Computed values

Calculations on H₃NO₆Sr₂ [P6̄2m] with r2SCAN (remark: without LO-TO splitting) yield a top zone-centre optical mode of 3802 cm⁻¹.

Calculations on hexagonal MoS₂(0001) with a cubic ZrO₂(111) overlayer with r²SCAN+rVV10 yield an interface separation energy of 0.365 J/m², a shortest interatomic distance across the interface of 3.02 angstrom and an interface dipole (ID) of -0.0239 eV.

With PBEsol, we obtain for C₃GePb₃Sn [Amm2] a DOS near E_F (about ±0.2 eV) of 0.184 states/eV per atom, a VRH shear modulus G of 31.31 GPa, a Young's modulus (Voigt–Reuss–Hill average) of 82.69 GPa, a VRH Poisson's ratio of 0.321, an aggregate compressional wave velocity V_P of 3.735 km/s and an isotropic aggregate V_S of 1.919 km/s.

With r²SCAN+U+rVV10, we obtain for Br₃InV [Pnma] an enthalpy of formation of -1.0 eV/atom.

With HSEsol, we obtain for Cu₂SeSiTe₂ [Cmc2₁] a computed band gap of 1.0 eV.

With r2SCAN, we obtain for B₄Mn₅Y₂ [Fmmm] a mean imaginary part of the interband dielectric function from 800 to 2500 nm of 27.

Calculations on Cl₆CsLiTe [P312] with BLYP+D3(BJ) yield a cell volume per atom of 32 Å³ per atom.

With HSE06, we obtain for K₃NO₄ [Pnma] a computed band gap of 5.6 eV.

With r²SCAN+rVV10 with HSE06 band edges, we obtain for Pt(001) on ThO2(111) (fluorite structure) an n-type Schottky barrier of 3.18 eV.

With SevenNet-l3i5 (machine-learned potential), we obtain for magnesium incorporated on the silver sublattice in AgBHg₂Se₄ [I4̄] (1 out of 4) a ΔE_sub of -2.1 eV.

With vdW-DF2, we obtain for a (110)-oriented La₄Se₅Y surface [I4/mmm] (t_film = 6.0 Å) (remark: doubtful: it includes the strain energy of another functional's geometry) a surface energy of 0.4 J/m².

With r2SCAN, we obtain for AlCo₂Nd₂ [Immm] a T_MF (4f moments excluded) of 775 K, a Curie-Weiss temperature Θ_CW (4f moments not included) of 775 K and a total magnon bandwidth W_mag of 653 meV.

Calculations on Na2PbCdTe4 [I-4] with r²SCAN+rVV10 yield a computed spin-orbit-corrected direct band-gap energy of 0.69 eV.

Calculations on AgScHfSe4 [Pm] with HSE06 yield a cell volume per atom of 26 Å³ per atom.

Calculations on Ba2Ag5BiSe5S [Cm] with r2SCAN yield a lowest q = 0 optical phonon frequency ν_opt (minus sign if imaginary) of -34.80 cm⁻¹, a one-third of the trace of the high-frequency dielectric tensor of 8.608 and a long-wavelength index of refraction (isotropic average) of 2.934.

With r²SCAN with HSE06 band edges, we obtain for oxygen incorporated on the sulfur sublattice in Ag₃PS₄ [Pmn2₁] (under growth conditions most conducive to the defect, on the 2a site at (0, 0.81, 0.16)) a formation energy with the Fermi level at midgap of 0.49 eV.

With r²SCAN+rVV10, we obtain for C₂H₃AgN₆O₂ [P2₁/c] a bulk elastic modulus of 30 GPa.

Calculations on Bi₂S₄Sr [R3̄m] with r²SCAN+rVV10 shifted to the HSE06 gap yield a computed onset–gap separation (E_onset − E_gap) of 0.40 eV, an energy at which direct absorption first reaches 10 per micrometre of 2.83 eV, a 589 nm absorption coefficient due to k-conserving transitions of 0.60 per μm and a maximum theoretical PV efficiency for a 0.5-micrometer-thick absorber (direct absorption only) of 15.9 %.

Calculations on Ge₄LaNi₂Y [Amm2] with r2SCAN yield a cell volume per atom of 18 Å³ per atom.

With r2SCAN, we obtain for β-HfMo₂O₈ [C2/c] a specific heat capacity at 300 K of 0.402 J/g·K.

Calculations on YBi2O4I [P4/mmm] (at 300 K) with r2SCAN yield a third-order anharmonic force in classically sampled thermal configurations as a percent of the harmonic force of 15, a four-phonon scattering as a percentage of all scattering of heat-carrying phonons of 14 and an off-diagonal contribution to lattice thermal conductivity in percent of 4.

With PET-OMAD-S (machine-learned potential), we obtain for Br₂CaClPb₂Sb [P4/mmm] a lowest q = 0 optical phonon frequency ν_opt (minus sign if imaginary) of 19.79 cm⁻¹.

With r2SCAN, we obtain for Ag₃Ca₂GaSn₄ [P4̄m2] a colour parameter L* of 80, a color coordinate a* of -1, a CIE b* of 1 and a chroma C* of 2.

Calculations on Li₂O₆TeW [P2₁/c] with r2SCAN yield a conduction-band effective mass of 3.70 m_e.

With PET-OMat-S (machine-learned potential), we obtain for AuPd₂Pt [P4/mmm] ((001) plane strained biaxially by +2%) a cell volume per atom of 16 Å³ per atom.

Calculations on Ir₂La₃Mg₃Pt [P6̄2m] with r2SCAN yield an interband part of Im ε(ω) at a photon energy of 3 eV of 13 and an interband part of Im ε(ω) at a photon energy of 5 eV of 7.9.

With r²SCAN+U, we obtain for MnNaO₆Si₂ clinopyroxene a crystal density of 3.59 g/cm³ and a formation energy ΔE_cp relative to the most competing phases of -15 meV atom⁻¹. Experimentally, it has a density of 3.51 g/cm³ (clinopyroxene).

Calculations on P2/c InTaO4(110) on Pnma YAlO3(100) with r²SCAN+rVV10 with HSE06 band edges yield a valence-band offset (InTaO₄ minus YAlO₃) of 0.72 eV and a conduction-band offset (InTaO₄ minus YAlO₃) of -1.28 eV.

Calculations on ZrRuB4 [Pbam] with r2SCAN yield a σ_abs/V for a small spherical nanoparticle in water at λ = 400–700 nm of 14 μm²/μm³ and a σ_abs/V for a small spherical nanoparticle in water at λ = 700–1350 nm of 5.3 μm²/μm³.

Calculations on Co₈GeMn₄Si₃ [R3̄m] with r2SCAN yield a local magnetic moment on Ge of -0.04 Bohr magnetons.

Calculations on BiC₂Sc₄ [R3̄m] with r2SCAN (remark: metallic, and in good metals electrons carry most of the heat) yield a K/G of 1.96, a longitudinal sound velocity of 5.34 km/s, a shear wave velocity of 2.95 km/s, an average sound speed v_avg of 3.28 km/s, a Debye temperature of 369 K and a κ_L,min of 0.89 W/(m·K).

Calculations on antisite gallium on the aluminum sublattice in AlGaSb₂ [R3m] (under the most favorable growth conditions for the defect) with r²SCAN+rVV10 with HSE06 band edges yield a formation energy with the Fermi level at midgap of -0.03 eV.